Simulation summary

[PET-OMAD-S (machine-learned potential)] orthorhombic TaAg₅Pt₃ (space group Imm2): unit-cell volume (18 atoms) = 289.3 Å³, volume per atom = 16.07 Å³
[DFT (r2SCAN)] trigonal VNi₃Al₂ (space group P-3m1): unit-cell volume (6 atoms) = 71.10 Å³
[DFT (PBEsol)] tetragonal MnGaSn (space group I4mm): unit-cell volume (Z = 2) = 98.77 Å³
[r²SCAN+U] monoclinic RbNi₂CoO₆ (space group C2/m): unit-cell volume (20 atoms) = 270.0 Å³, volume per atom = 13.50 Å³
[DFT (r2SCAN)] rhombohedral Sn₃Ge₂SiN₈ (space group R3m): unit-cell volume (hexagonal axes, 42 atoms) = 471.7 Å³, volume per atom = 11.23 Å³
[DFT (PBEsol)] YRu2Ga2C (space group P4/mmm): unit-cell volume = 89.76 Å³, number of atoms in the cell = 6
[DFT (LDA)] monoclinic Ga₄N₃As (space group Cm): unit-cell volume (Z = 2) = 217.9 Å³, volume per atom = 13.62 Å³
[HSE06+D3(BJ)] triclinic Al₄Se₄BrClI₂ (space group P1): unit-cell volume = 340.1 Å³, number of formula units Z = 1
[MACE-MPA-0 (machine-learned potential)] monoclinic Ni₄In₃Al₃ (space group P2/m): unit-cell volume = 160.0 Å³, number of formula units Z = 1, volume per atom = 16.00 Å³
[PET-OMAD-S (machine-learned potential)] trigonal Mg₃S₂Te (space group P3m1): unit-cell volume = 154.6 Å³, number of formula units Z = 1
[r²SCAN+rVV10] C22H26Cl2N6Pd (space group P-1): unit-cell volume (57 atoms) = 546.1 Å³
[vdW-DF] cubic ZnCd₃O₄ (space group P-43m): unit-cell volume = 131.2 Å³, number of formula units Z = 1
[DFT (PBEsol)] monoclinic MoCu (space group P2₁/m): unit-cell volume (Z = 2) = 53.49 Å³, volume per atom = 13.37 Å³
[revPBE+D3(BJ)] cubic CaS (space group F-43m): unit-cell volume = 241.1 Å³, number of atoms in the cell = 8
[DFT (PBEsol)] rhombohedral Sn₂AsTe (space group R3m): unit-cell volume (hexagonal axes) = 324.5 Å³, number of atoms in the cell = 12
[r²SCAN+D4] orthorhombic CuAlTe₂ (space group Pmc2₁): unit-cell volume (8 atoms) = 216.4 Å³, volume per atom = 27.05 Å³